{"formula": "SrNiO3", "sg": "Pm-3m", "xc": "r²SCAN+U", "unit cell volume [Å³]": 56.25, "number of formula units Z": 1, "volume per atom [Å³]": 11.25}
{"formula": "LaGa3Te4", "sg": "I422", "xc": "DFT-PBE", "unit cell volume (16 atoms) [Å³]": 453.5}
{"formula": "FeGaGe₂", "sg": "P4₂/mnm, no. 136", "xc": "DFT-r2SCAN", "unit cell volume (16 atoms) [Å³]": 265.8}
{"formula": "gamma-H₂CdO₂", "xc": "DFT-PBEsol", "unit cell volume (20 atoms) [Å³]": 195.6}
{"formula": "TiZrPtSe₆", "sg": "P312, no. 149", "xc": "DFT (LDA)", "unit cell volume [Å³]": 195.8, "number of atoms in the cell": 9}
{"formula": "TaZrN₂", "sg": "P6̄, no. 174", "xc": "DFT-PBE", "unit cell volume (Z = 3) [Å³]": 146.7, "volume per atom [Å³]": 12.22}
{"formula": "AlInP2", "sg": "P-4m2", "xc": "WC", "unit cell volume [Å³]": 91.03, "number of formula units Z": 1}
{"formula": "BaIrCuZn", "sg": "R3m, no. 160", "xc": "DFT-PBEsol", "unit cell volume (hexagonal axes) [Å³]": 265.1, "number of formula units Z": 3}
{"formula": "Zn₂HgS₂Te", "sg": "Imm2, no. 44", "xc": "Stillinger-Weber (force field)", "unit cell volume [Å³]": 289.8, "number of formula units Z": 2}
{"formula": "Os3C5O5Br7", "sg": "P1", "xc": "r²SCAN+rVV10", "unit cell volume [Å³]": 446.4, "number of atoms in the cell": 20, "volume per atom [Å³]": 22.32}
{"formula": "CsCuS₃", "sg": "C2/c, no. 15", "xc": "r²SCAN+rVV10", "unit cell volume [Å³]": 491.2, "number of formula units Z": 4, "volume per atom [Å³]": 24.56}
{"formula": "NaLiZnSe₂", "sg": "P3m1, no. 156", "xc": "DFT-HSE06", "unit cell volume (5 atoms) [Å³]": 105.9}
{"formula": "ZrNbSi2", "sg": "Pmmm", "xc": "DFT (LDA)", "unit cell volume [Å³]": 64.58, "number of formula units Z": 1, "volume per atom [Å³]": 16.14}
{"formula": "Sr₂YTaO₆", "sg": "P2₁/c, no. 14", "xc": "revPBE+D3", "unit cell volume (Z = 2) [Å³]": 282.4, "volume per atom [Å³]": 14.12}
{"formula": "alpha-Ge", "xc": "SCAN", "unit cell volume [Å³]": 182.2, "number of atoms in the cell": 8, "volume per atom [Å³]": 22.78}
{"formula": "HfGeO₄", "sg": "I4̄m2, no. 119", "xc": "SevenNet-l3i5+D3(BJ) (machine-learned potential)", "unit cell volume [Å³]": 149.5, "number of atoms in the cell": 12}